Simulation summary

Within DFT (PBEsol), HgCdSeTe (R3m) is found to have a unit-cell volume (hexagonal axes, 12 atoms) of 297.9 Å³.

Within DFT (r2SCAN), BeZnTe2 (Pmc21) is found to have a cell volume V (8 atoms) of 204.1 Å³.

Within DFT (PBEsol), YSc2In3Te6 (C2/m) is found to have a cell volume V of 721.5 Å³ and a number of atoms in the cell of 24.

La4FeSb2Se10 (Pbcm) was studied in B3LYP, where its volume of the conventional unit cell equals 1860 Å³, its number of atoms in the cell equals 68 and its volume per atom equals 27.36 Å³.

Within PET-MAD-S 1.6 (machine-learned potential), BSi2N (Pmm2) is found to have a unit cell volume (Z = 1) of 43.46 Å³.

Pb6S5Se (P2/m) was studied in DFT (r2SCAN), where its unit cell volume equals 325.3 Å³ and its number of atoms in the cell equals 12.

InGaZnO4 (Cm) was studied in MACE-MPA-0 (machine-learned potential), where its unit cell volume (14 atoms) equals 170.9 Å³ and its volume per atom equals 12.21 Å³.

Cs2PtI6 (Fm-3m) was studied in DFT (PBEsol), where its cell volume V (36 atoms) equals 1437 Å³.

Within PET-OMAD-S (machine-learned potential), Ir3RhIn4 (Im-3m) is found to have a conventional cell volume (16 atoms) of 263.9 Å³.

ScMg2 (I4/mmm) was studied in DFT (r2SCAN), where its cell volume (Z = 2) equals 137.6 Å³.

CuAu-type In0.5Ga0.5P was studied in DFT (PBEsol), where its unit-cell volume (4 atoms) equals 90.52 Å³ and its volume per atom equals 22.63 Å³.

Within DFT (r2SCAN), HgCu5 (P-62m) is found to have a unit-cell volume (6 atoms) of 78.13 Å³.

In2Al2AsBi3 (P3m1) was studied in LAK, where its volume of the conventional unit cell equals 279.7 Å³ and its number of formula units Z equals 1.

Within DFT (PBEsol), SnCu3Hf4O12 (Im-3) is found to have a unit-cell volume (40 atoms) of 460.5 Å³ and a volume per atom of 11.51 Å³.

Tb2YNi2 (C2/m) was studied in DFT (r2SCAN), where its volume of the conventional unit cell (20 atoms) equals 450.0 Å³.

Within DFT (PBEsol), SrLiSi (P63/mmc) is found to have a unit cell volume of 143.6 Å³ and a number of atoms in the cell of 6.

Within DFT-LDA, Al4N2PAs (I-4) is found to have a unit cell volume of 234.2 Å³, a number of formula units Z of 2 and a volume per atom of 14.64 Å³.

Within DFT (PBE), AuBi2 (P6/mmm) is found to have a volume of the conventional unit cell of 83.62 Å³ and a number of formula units Z of 1.

Within r2SCAN+rVV10, SnMoSe4 (P2/m) is found to have a volume of the unit cell of 142.6 Å³ and a number of formula units Z of 1.

In2AlP3 (Cc) was studied in DFT (PBEsol), where its cell volume equals 565.4 Å³ and its number of atoms in the cell equals 24.

CsH2PO3 (P21/c) was studied in DFT (r2SCAN), where its unit-cell volume (Z = 8) equals 906.1 Å³.

CrAlH6 (R-3) was studied in DFT (r2SCAN), where its cell volume V (hexagonal axes, 24 atoms) equals 202.5 Å³.

Sr3FeSn2O9 (P-3m1) was studied in DFT (PBEsol), where its cell volume equals 190.1 Å³, its number of formula units Z equals 1 and its volume per atom equals 12.67 Å³.

K2Cu2ZrTe4 (P42/nnm) was studied in DFT (r2SCAN), where its unit cell volume (18 atoms) equals 555.3 Å³.

Within HSE06+D3(BJ), 1T-SiTe2 (P-3m1) is found to have a unit cell volume of 76.08 Å³, a number of atoms in the cell of 3 and a volume per atom of 25.36 Å³.

Y3Fe2Zn (P4/mmm) was studied in PET-OMat-S (machine-learned potential), where its cell volume (6 atoms) equals 122.7 Å³.

Within DFT (PBEsol), La2Pd4As3Sb (P-4m2) is found to have a cell volume V of 199.1 Å³ and a number of formula units Z of 1.

Within DFT (PBEsol), BeZn3SeS3 (R3m) is found to have a cell volume V (hexagonal axes) of 445.8 Å³ and a number of atoms in the cell of 24.

K2ZnCoO4 (Pc) was studied in DFT (r2SCAN), where its cell volume (Z = 2) equals 250.2 Å³.

Within DFT (PBEsol), Ca2MnO4 (I4/mmm) (remark: not the ground state) is found to have a unit cell volume (Z = 2) of 159.2 Å³ and a volume per atom of 11.37 Å³.

HfTi2Se6 (C2/m) was studied in DFT (PBEsol), where its unit-cell volume equals 412.4 Å³ and its number of formula units Z equals 2.

NaInCl4 (C2/m) was studied in PBE+D3(BJ), where its volume of the unit cell (Z = 2) equals 306.5 Å³.